First-principles data

## ScYN2 (P3m1, No. 156)
PET-OMat-S (machine-learned potential) results
lowest optical phonon at the zone centre (negative if imaginary): 81.75 cm⁻¹

## SrK2P4O12 (I-4, No. 82), Sr antisite on the K site
r2SCAN with HSE06 band edges results
transition level above valence band (+1/-1): 5.67 eV
transition level below conduction band (+1/-1): 1.98 eV

## MoW2Te6 (P3m1, No. 156)
r2SCAN+rVV10 results
formation energy: -0.15 eV per atom

## AlAgSe2 (P4_2/m, No. 84), at 300 K
r2SCAN+rVV10 results
median speed (heat carriers along the best direction): 2.5 km/s
median lifetime (heat carriers along the best direction): 4.6 ps

## In9Rh4Sc11 (Cmmm, No. 65)
DFT-r2SCAN results
nearest neighbours (Sc–Rh): 2.62 Å
nearest neighbours (Rh–In): 2.90 Å
nearest neighbours (Sc–In): 3.01 Å

## Hf4C2BiP (P-6m2, No. 187)
DFT-r2SCAN results
wavelength (dip in reflectance): 400 nm
reflectance (dip in reflectance): 35 %

## CaSrO2 (Pnma, No. 62)
DD-RSH-CAM results
theoretical smallest direct gap: 6.105 eV

## MnFe (Pmmn)
DFT-r2SCAN results
log moment slope with log volume: 0.79
hydrostatic bulk modulus: 120 GPa

## PbPtCa (Pnma, No. 62)
DFT-r2SCAN results
remark: metallic, and in good metals electrons carry most of the heat
bulk over shear modulus: 3.58
longitudinal sound speed: 3.13 km/s
transverse sound speed: 1.41 km/s
mean sound speed: 1.59 km/s
Debye temperature: 165 K
minimum lattice thermal conductivity: 0.40 W/(m K)

## CoPtIrTi (Pmmm, No. 47)
DFT-HSE06 results
density of states within about 0.2 eV of the Fermi level: 0.276 states/eV per atom
mean Fermi velocity: 5.835 10⁵ m/s
shear modulus (Hill average): 175.9 GPa
Young's modulus (Hill average): 436.2 GPa
Poisson's ratio (Hill average): 0.240
longitudinal speed of sound in a polycrystal: 5.790 km/s

## NZP-type CaHf4P6O24
DFT-r2SCAN results
formation energy: -3.05 eV per atom

## ZnLuFrTe3 (Cmcm, No. 63)
r2SCAN+rVV10 results
formation energy: -1.23 eV per atom

## ZnAs2O4 (P4_2/mbc, No. 135)
DFT-r2SCAN results
quadrupole coupling size (As): 213 MHz
highest NQR line (As): 107 MHz

## tetragonal HfO2(001)/cubic ZnGa2O4(100) stack
r2SCAN+rVV10 with HSE06 band edges results
valence offset (film less substrate): 0.0406 eV
conduction offset (film less substrate): 1.93 eV

## Al3Ga4As7 (C2, No. 5), C2 order with 62% unlike pairs
GFN1-xTB (tight binding) results
volume: 23.0 Å³ per atom

## Ba2BiO4 (I4/mmm)
DFT-r2SCAN results
absorption of a small sphere in water (400 to 700 nm): 3.5 μm²/μm³
absorption of a small sphere in water (700 to 1350 nm): 22 μm²/μm³

## hexagonal Zn(0001)/cubic ZnS(110) junction, coincidence cell 4
r2SCAN+rVV10 results
shortest distance across: 2.39 Å
interface dipole: -0.491 eV

## Y3AlN (Cmcm)
DFT-r2SCAN results
density of states within about 0.4 eV of the Fermi level: 0.660 states/eV per atom

## Ga2Ni2Ba (Cmcm, No. 63), neutral Ba monovacancy, 30-atom cell, from the pure elements
r2SCAN+SOC results
remark: doubtful: it includes the strain energy of another functional's geometry
formation energy: 3.32 eV

## Ba2AuBi5 (I4mm)
r2SCAN+rVV10 results
field gradient Vzz (Ba): 3.93 ×10²¹ V/m²
field gradient's asymmetry (Ba): 0.30
quadrupole coupling size (Ba): 22.4 MHz
highest NQR line (Ba): 11.4 MHz

## RhNi2FeN (P4/mmm, No. 123)
DFT-r2SCAN results
field gradient Vzz (Fe): -3.47 ×10²¹ V/m²
field gradient's asymmetry (Fe): 0.00
field gradient Vzz (Ni): 2.02 ×10²¹ V/m²
field gradient's asymmetry (Ni): 0.19
quadrupole coupling size (Ni): 7.93 MHz
highest NQR line (Ni): 3.99 MHz

## GaTb3O6 (Cmc2_1, No. 36)
DFT-HSE06 results
electronic permittivity: 3.71
refractive index: 1.93
birefringence: 0.034
reflectance below the gap: 0.100
electronic polarisability: 15.2 Å³ per formula unit

## Mg2Ba2P3 (C2/m, No. 12), free holes
HSE06 + spin-orbit coupling results
highest power factor over relaxation time (300 K): 6.5 ×10¹⁰ W/(m K² s)
highest power factor over relaxation time (600 K): 11 ×10¹⁰ W/(m K² s)
highest power factor over relaxation time (900 K): 13 ×10¹⁰ W/(m K² s)

## MgCr2Ge4O12 (C2)
r2SCAN+U results
Curie temperature: 9.2 K
mean field temperature: 15 K
Curie Weiss temperature: 15 K
magnon bandwidth: 4.8 meV
spin wave stiffness: 7.3 meV Å²
exchange stiffness: 0.08 pJ/m